Within rev-vdW-DF2, KNa2Mg2H7 [I4/mmm] is found to have a cell volume V (24 atoms) of 302.6 Å³. Sr8AgN4 [R-3m] was studied in r²SCAN, where its unit-cell volume (hexagonal axes, 39 atoms) equals 1133 Å³. Ag₁₆Sn₇MoTe₁₆Se₈ [Pm] was studied in r2SCAN+rVV10, where its volume of the unit cell equals 1473 Å³, its number of atoms in the cell equals 48 and its volume per atom equals 30.69 Å³. Within r²SCAN, NaPb₈Sn₁₈Te₂₇ [Fm3̄m] is found to have a unit cell volume (216 atoms) of 7119 Å³ and a volume per atom of 32.96 Å³. Ca₃SSe₂ [P3̄m1] was studied in GGA-PBEsol, where its volume of the unit cell equals 145.5 Å³ and its number of formula units Z equals 1. Within SevenNet-l3i5 (machine-learned potential), Zr₃Pd₂Cu [Cmmm] (remark: doubtful: it relaxed to a cell whose proportions differ from the given one's by over 8%) is found to have a conventional cell volume (Z = 2) of 221.6 Å³. Within LAK, Ca₂AlSb [Amm2] is found to have a volume of the conventional unit cell of 233.4 Å³, a number of formula units Z of 2 and a volume per atom of 29.18 Å³. Hf₂ZrTi₆CN₂ [Cm] was studied in HSE, where its unit cell volume equals 362.1 Å³, its number of atoms in the cell equals 24 and its volume per atom equals 15.09 Å³. Within r²SCAN, CaLa₂Co [Pnma] is found to have a volume of the unit cell (16 atoms) of 496.0 Å³. Sr₂Ir₂AlSi [P4mm] was studied in GGA-PBEsol, where its cell volume V equals 137.2 Å³ and its number of atoms in the cell equals 6. Within r²SCAN, KNaSr₂Ti₂Ta₂N₈ [P4/nmm] is found to have a cell volume V of 488.6 Å³ and a number of formula units Z of 2. Within DFT-LDA, Ba₂Al₂O₅ [P4/mmm] is found to have a unit cell volume (9 atoms) of 116.6 Å³. Ba5Nb4O15 [P-3m1] was studied in optB86b-vdW, where its cell volume V (Z = 1) equals 343.2 Å³. Sr₂CuZn [R3m] was studied in GGA-PBEsol, where its unit cell volume (hexagonal axes, Z = 3) equals 376.4 Å³. Ta₂O₅ (tantala) [Pmm2] was studied in PET-MAD-S 1.6 (machine-learned potential), where its cell volume V equals 173.6 Å³, its number of formula units Z equals 2 and its volume per atom equals 12.40 Å³. BaCaCl4 [Pmc21] was studied in r2SCAN+rVV10, where its unit-cell volume (12 atoms) equals 312.0 Å³. Al2Si2O7 [C2/c] was studied in HSE, where its cell volume (Z = 4) equals 464.2 Å³. Within GGA-PBEsol, CdHgZn3S5 [Imm2] is found to have a unit cell volume of 427.5 Å³ and a number of formula units Z of 2. Within MACE-MPA-0 (machine-learned potential), CaCdO₂ [P4/mmm] is found to have a cell volume V (4 atoms) of 55.23 Å³. Within rigid-ion Morse (force field), Mg2SiGeO6 [Cm] is found to have a volume of the unit cell (20 atoms) of 213.2 Å³. Zr₂Sn₂PtS₁₀ [P3̄m1] was studied in PET-OMat-S+D3(BJ) (machine-learned potential), where its cell volume V (Z = 1) equals 318.6 Å³. Within SCAN+rVV10, Al₇P₂As₂Sb₃ [I4̄m2] is found to have a unit cell volume (28 atoms) of 688.6 Å³. Within r²SCAN, SiO₂ (silicon dioxide) [Ibam] is found to have a volume of the unit cell of 466.2 Å³ and a number of atoms in the cell of 36. Ni₃CrTe₄ [P4̄3m] was studied in r²SCAN, where its conventional cell volume (8 atoms) equals 181.8 Å³.